| compound | symmetry | measured | theory | E_above_hull [meV/atom] | cohesive energy Ec [eV atom⁻¹] | Fermi-level density of states [per eV per atom] | unrenormalised electronic heat capacity coefficient [mJ/(mol K²)] | calculated density [g/cm³] |
|---|---|---|---|---|---|---|---|---|
| LaCo5 | #74 | LaCo5 (P6/mmm): density 8.03 g/cm³ (approximate) | DFT (r2SCAN) | 65 | 4.55 | 0.78 | 11.04 | 8.19 |